## Rh₂Pt₇ in P3̄1m, substitutional Ni on the Pt site (Ni_Pt) (next to 6 Pt and 6 Rh), 1/21 substitution
AM05 results
remark: doubtful
density of states within about 0.4 eV of the Fermi level: 1.621 states/eV per atom
net spin moment of the cell: 2.58 μB

## Y₄PSe₂S in P2/m, substitutional Cl on the S site (Cl_S), 1/4 substitution
HSE06 results
density of states within about 0.4 eV of the Fermi level: 0.326 states/eV per atom